[PET-OMat-S (machine-learned potential)] C1 Ga3 P3 Si1 (Pm): bulk modulus = 93 GPa
[r2SCANh] B8 Ca23 O24 Sb8 Zn1 (P3): magnetic moment = 0.0 μB per atom
[DFT (r2SCAN)] Zr2MnIr (P4/mmm): interband ε2 (0.5 eV) = 63, interband ε2 (0.75 eV) = 49, interband ε2 (1 eV) = 33, interband ε2 (1.25 eV) = 32, interband ε2 (1.5 eV) = 35, interband ε2 (2 eV) = 19
[DFT (r2SCAN)] intermetallic Y3Pt5 (Cmcm): states at the Fermi level per eV per atom of its element (Y 4d) = 0.36, states at the Fermi level per eV per atom of its element (Pt 5d) = 0.16
[DFT (r2SCAN)] Heusler Co2TaAl, (111) surface plane, top layer half a plane of Al, then Co: moment within spheres of topmost atoms (Co) = 1.20 μB
[PET-OMAD-S (machine-learned potential)] intermetallic Ti2NbAl2 (Amm2): lowest optical phonon at the zone centre (negative if imaginary) = -58.41 cm⁻¹
[DFT (r2SCAN)] intermetallic BaSr2Ca4 (P3m1): field gradient Vzz (Ba) = -8.17 ×10²¹ V/m², field gradient's asymmetry (Ba) = 0.00, quadrupole coupling size (Ba) = 46.6 MHz, highest NQR line (Ba) = 23.3 MHz
[r2SCAN+rVV10] film of cubic ScPd3(110) on orthorhombic Ti3B4(001): work of separation = 3.81 J/m², shortest distance across = 2.30 Å, contact potential = 0.69 eV
[mBEEF] InAsF6 (R-3): hole mass (harmonic mean over directions) = 4.090 m_e
[DFT (r2SCAN)] Ra3IrO6 (radium iridium oxide) (C2/m): Curie Weiss temperature = -158 K
[r2SCAN+rVV10] non-crystalline Si33As9Te58 (remark: a learned potential made the glass): density = 4.38 g/cm³
[hybrid DFT (HSE06)] Fe10Si (iron silicide) (C2/m), (100) surface plane, slab thickness = 9.9 Å: computed band gap = 0.0 eV
[r2SCAN+rVV10 with HSE06 band edges] Bi2 S2 Te1 (R3m), Te-site F, under the most favorable growth conditions for the defect: formation energy with Fermi level at valence band top (charge +1) = -0.18 eV, formation energy with Fermi level at valence band top (charge 0) = 0.98 eV, formation energy with Fermi level at valence band top (charge -1) = 2.35 eV
[r2SCAN with HSE06 band edges] LaBiO4 (lanthanum bismuth oxide) (C2/c), La-site Mg (remark: further charges may be stable): transition level above valence band (+3/+2) = 1.02 eV, transition level below conduction band (+3/+2) = 1.43 eV, transition level above valence band (+2/-1) = 1.20 eV, transition level below conduction band (+2/-1) = 1.26 eV
[AM05] Nb6FeAs2 (niobium iron arsenide) (P31m), neutral As-site vacancy, relative to the pure elements, supercell of 27 atoms (remark: doubtful: it includes the strain energy of another functional's geometry): formation energy = 3.7 eV
[r2SCAN+SOC] OsPS (P21/c) (remark: The undoped crystal's own electrons and holes change the coefficient by 10 μV/K or more up to 10¹⁹ per cm³ at 900 K, and the second set's often at heavier doping and lower temperature too. Those values hang on the gap, and on giving electrons and holes the same relaxation time. r2SCAN usually makes a gap too narrow. HSE06 gives these bands a gap of 1.56 eV): undoped Seebeck coefficient (600 K) = 31 μV/K, undoped Seebeck coefficient (900 K) = 15 μV/K